Calculated properties

Within a learned potential, Si0.58La0.24Al0.18O1.79 glass is found to have a specific mass of 3.378 g/cc, a total atom concentration of 68.326 atoms/nm³ and a ⟨CN_cation⟩ of 4.740. Within PBE0, the point defect v_Si in zircon (ZrSiO4) (remark: v_Si can rearrange into a lower defect) is found to have a metastable charge-state transition level (2-/3-) referenced to the VBM of 3.13 eV and a metastable charge-state transition level (3-/4-) referenced to the VBM of 3.17 eV. Within r2SCAN, the barium silicide Ba3Si2 (Cmmm) is found to have an energy above the hull (EAH) of 113 meV per atom, an E_coh per atom of 3.46 eV/atom and a volumetric mass density of 4.15 g/cc. the manganese zinc aluminum carbide Mn4ZnAlC2 (P-6m2) was studied in r2SCAN, where its imaginary part of the dielectric constant due to interband transitions at 3 eV equals 14 and its imaginary part of the dielectric constant due to interband transitions at 5 eV equals 12. the Nb-Ni compound NbNi3 (P6_3/mmc) was studied in SevenNet-0 (machine-learned potential), where its Hill-averaged shear modulus GH equals 46.57 GPa, its E_Hill equals 130.9 GPa, its ΔE (vs. P21/m phase) equals -18.78 meV per atom, its ν (Hill average) equals 0.406, its longitudinal acoustic velocity (polycrystalline average) equals 5.683 km s⁻¹ and its transverse acoustic velocity vT in polycrystalline form equals 2.266 km s⁻¹. Within r2SCAN, the Fe-Zn compound Fe4Zn (Fmmm) is found to have a closest Fe–Fe contact distance of 2.48 Å and a closest Zn–Zn contact distance of 2.49 Å. Ca4Ni5P5 (Cmcm) was studied in r2SCAN, where its calculated VBM–CBM gap equals 0.0 eV. Within PBEsol, the barium strontium cobalt oxide BaSrCo4O8 (P-3) (+3% uniaxial strain along [0001]) is found to have a V/N of 14 A^3/atom. Within r2SCAN, Sc6P5Se (C2/m) is found to have an electronic DOS at the Fermi energy of 0.17 per eV per atom. Within r2SCANh, La8(N3)N4F11 (C2/m) is found to have a calculated min. direct gap of 3.20 eV, a calculated E_gap with SO coupling of 3.19 eV, a volumetric mass density of 5.45 g/cc and an energy above the convex hull of competing phases of 61 meV per atom. the potassium zinc molybdenum fluoride KZnMoF6 (Imma) was studied in HSE06, where its calculated min. direct gap equals 4.06 eV. Within r2SCAN, the lanthanum neptunium sulfide La2NpS5 (Pnma) is found to have a dNN(Np–S) of 2.71 Å and a dNN(La–S) of 2.96 Å.